Simulation summary

Crystal  Space group  Theory  Calculated absorption edge offset above E_g [eV]  Direct optical absorption onset E_onset at 10 μm⁻¹ [eV]  α at 589 nm (direct transitions only) [per μm]  Ideal solar conversion efficiency of a 0.5 micron thick PV cell without phonon-assisted absorption [%]
ordered CuIn₀.₅Al₀.₅Se₁.₅S₀.₅  P1  r2SCAN shifted to the HSE06 gap  0.06  2.69  4.9  28.4